DFT results

At the r2SCAN level, Mg4In5 (space group I4/mmm) shows a plasma energy ħω_p of 7.15 eV, a √⟨v_F²⟩ of 11.1 ×10⁵ m/s, an electrical resistivity times electron MFP of 11.4 ×10⁻¹⁶ Ω m², a smallest intraband plasma frequency of 7.04 eV, a maximum Drude plasma frequency of 7.20 eV and an electrical resistivity times electron mean free path (ρ·λ) for transport along the best axis of 11.3 ×10⁻¹⁶ Ω m².
At the MACE-MPA-0 (machine-learned potential) level, Ca3 O4 Pt1 (space group I4/mmm) shows a C11 of 265.8 GPa, a C12 of 106.5 GPa, a C13 of 9.83 GPa, a C33 of 142.5 GPa and a C44 of -28.47 GPa.
According to r2SCAN, As4 Ni1 Pd3 Ti1 Zr2 (space group Pm) has a Zr 4d contribution to N(E_F) in states per eV per Zr atom of 0.22, a Ti 3d contribution to N(E_F) in states per eV per Ti atom of 0.37, a Ni 3d contribution to N(E_F) in states per eV per Ni atom of 0.14, a Pd 4d contribution to N(E_F) in states per eV per Pd atom of 0.076, an As 4s contribution to N(E_F) in states per eV per As atom of 0.004 and an As 4p contribution to N(E_F) in states per eV per As atom of 0.066.
According to r2SCAN, CuNi2SeS2 (space group Cmc21) has a largest magnetic moment from the spin density integrated over an atomic sphere of 0.96 Bohr magnetons, an average spin splitting in the highest 1 eV of occupied states of 0.020 eV, a splitting between spin-up and spin-down bands averaged over the bottom 1 eV of empty states of 0.013 eV and a min E(other magnetic orders) − min E(altermagnetic orders) of 1.0 meV per magnetic atom.
According to r2SCAN, O24 Sb3 Sc11 (space group P1) has an effective mass m_n* for electrons 7° away from [110] of 0.88 mₑ, an effective mass m_n* for electrons 6° away from [1−10] of 1.3 mₑ and an electron effective mass at 8° from the normal to the ab plane of 2.5 mₑ.
According to r2SCAN+rVV10, La1 Sb2 Sr2 (space group P-3m1) has a Sr quadrupolar coupling magnitude of 14.8 MHz, a position of the highest-frequency peak in the strontium NQR spectrum of 2.47 MHz, an EFG V_zz (Sb) of 5.22 ×10²¹ V/m², a (V_xx − V_yy)/V_zz at the Sb site of 0.00, a Sb quadrupolar coupling magnitude of 68.6 MHz and a position of the highest-frequency peak in the antimony NQR spectrum of 20.6 MHz.
At the r2SCAN level, Ir5 Ru3 (space group Cmmm) shows a N(E_F) of 0.95 per eV per atom.
At the r2SCAN level, S2 Si1 Y3 (space group Immm) shows a mean Bader basin volume V_Bader of Y of 15.5 Å³, a mean Bader basin volume V_Bader of Si of 32.9 Å³ and a mean Bader basin volume V_Bader of S of 28.1 Å³.
According to r2SCAN, Lu1 Pt2 Si1 (space group Pnma) has a N(E_F) of 0.34 per eV per atom.
According to r2SCAN, Ga8 Mn4 Sc1 (space group I4/mmm) has a number of 3d electrons per scandium atom in filled states of 1.9, an occupied Sc 3d band centre relative to E_F of -1.94 eV, a number of 3d electrons per manganese atom in filled states of 5.8, an occupied Mn 3d band centre relative to E_F of -2.22 eV, a number of 4s electrons per gallium atom in filled states of 1.1 and an occupied Ga 4s band centre relative to E_F of -6.89 eV.
At the r2SCAN+U+rVV10 level, Tl2VCl5 (space group P4/mmm) shows a V/N of 28 Å3/atom.
According to MS-PBEl, Nb substituting for Si in SiN2 (space group Pa-3) (1 in 16) has a computed E_LUMO − E_HOMO of 0.690 eV.
At the r2SCAN+U level, Np3 O12 Rb4 Y1 (space group I4/mmm) shows an energy above the ground-state hull of 15 meV per atom and a volumetric mass density of 6.94 g cm⁻³.
According to r2SCAN, Hf2 N3 Y1(001) (space group I4/mmm) has a surface energy γ of 1.4 J/m2.
According to HSE06, Mg30 Nb1 O32 Zn1 (space group P4/mmm) has a computed energy gap of 2.0 eV.
According to r2SCAN, Ba4 Ga2 O7 (space group P21/c) has a formation energy of -2.7 eV per atom.
At the HSE06 level, SrPd2P3 (space group P21/c) shows a computed energy gap of 0.6 eV.
At the HSE06 level, Ga1 Sc1 Y1 (space group P4/nmm) shows a V/N of 24 Å3/atom.
According to r2SCAN, Sr2Ag12In5 (space group R-3m) has a number of 4d electrons per silver atom in filled states of 9.8, an occupied Ag 4d band centre relative to E_F of -4.94 eV, a number of 5s electrons per indium atom in filled states of 1.2, an occupied In 5s band centre relative to E_F of -5.95 eV, a number of 5p electrons per indium atom in filled states of 2.6 and an occupied In 5p band centre relative to E_F of -3.13 eV.
According to r2SCAN, As1 Te1 Y2 (space group R-3m) has a volumetric mass density of 5.853 g cm⁻³, an average nearest-neighbor distance ⟨d_NN⟩ of 2.938 angstrom, an a-axis lattice constant of 4.200 angstrom, a c-axis lattice parameter of 21.20 angstrom and an average Y-site bond length (6 nearest neighbors) of 3.006 angstrom.
At the PBEsol0 level, Au1 Ga1 Hf1 (space group F-43m) ((001)-plane biaxial strain: +3%, cell clamped out of plane) shows a computed lowest direct bandgap of 1.779 eV.
According to r2SCAN + spin-orbit coupling, Ca1 S6 Sr1 (space group C2) has an undoped Seebeck coefficient α at 600 K (scattering rate ∝ DOS) of 636 uV/K and an undoped Seebeck coefficient α at 900 K (scattering rate ∝ DOS) of 567 uV/K.
According to r2SCAN+rVV10, C7H5NO5Sr (space group P-1) has a number of 2p electrons per carbon atom in filled states of 2.5, an occupied C 2p band center relative to the valence band maximum of -4.89 eV, a number of 2p electrons per oxygen atom in filled states of 4.8, an occupied O 2p band center relative to the valence band maximum of -2.67 eV, a number of 2p electrons per nitrogen atom in filled states of 3.6 and an occupied N 2p band center relative to the valence band maximum of -3.46 eV.
According to r2SCAN, F4 O2 Os1 Rb2 (space group C2/m) (shear strain of +2.25% between the [010] and [100] directions) has an ε(0) of 7.
At the r2SCAN+rVV10 level, As2 F14 H2 Pb1 (space group P-1) shows a splitting of the top two valence bands of 0.51 eV.
At the r2SCAN level, Ag6 Ge2 Y1 (space group P4/mmm) shows an ε_2 at 0.5 eV excluding the intraband (Drude) term of 86, an ε_2 at 0.75 eV excluding the intraband (Drude) term of 67, an ε_2 at 1 eV excluding the intraband (Drude) term of 31, an ε_2 at 1.25 eV excluding the intraband (Drude) term of 23, an ε_2 at 1.5 eV excluding the intraband (Drude) term of 19 and an ε_2 at 2 eV excluding the intraband (Drude) term of 13.
According to r2SCAN+rVV10, Br4 Ca1 Li2 (space group C2/m) has an RMS atomic displacement (Br, a axis, 298 K) of 0.168 angstrom, a root-mean-square displacement of bromine atoms along b at 298 K of 0.159 angstrom and a Br c-axis RMS displacement at 298 K of 0.175 angstrom.
According to r2SCAN+rVV10, MnCr2Se6 (space group C2/m) has a total magnetic moment per atom of 0.8 μ_B/atom.
At the r2SCAN level, LaZr2Ga2 (space group I4/mmm) shows a local magnetic moment on La of 0.04 Bohr magnetons and a local magnetic moment on Zr of 0.51 Bohr magnetons.
According to r2SCAN, Nb1 Pd5 Zr6 (space group Immm) has a plasma energy ħω_p of 3.73 eV, a √⟨v_F²⟩ of 3.20 ×10⁵ m/s, an electrical resistivity times electron MFP of 12.0 ×10⁻¹⁶ Ω m², a smallest intraband plasma frequency of 3.42 eV, a maximum Drude plasma frequency of 3.93 eV and an electrical resistivity times electron mean free path (ρ·λ) for transport along the best axis of 10.6 ×10⁻¹⁶ Ω m².
According to r2SCAN+rVV10, B2 O6 Sr1 Ti1 (space group R-3) has a bulk modulus B of 124 GPa.
According to r2SCAN+rVV10, Br1 Cl4 Rb5 (space group C2/m) has a formation energy of -2.2 eV per atom.